formula & symmetry & functional & average bond length from Br to its 4 closest atoms [Å] \\
\hline
Li2Ca2BrCl5 & P1 & r²SCAN & 2.810 \\